Simulation summary

Formula, Symmetry, Method, Result
Ta2NbN3, P-62m, PBEsol, unit cell volume 67.37 Å³; number of atoms in the cell 6
NiPt2Ir, "Pmmm, #47", PET-OMat-S (machine-learned potential), unit cell volume 56.89 Å³; number of atoms in the cell 4
Mg2SiS4, Fd-3m, r2SCAN+rVV10, unit cell volume 1042 Å³; number of formula units Z 8
spinel Cr2CoO4, "Fd-3m, #227", PBE, unit cell volume 583.0 Å³; number of atoms in the cell 56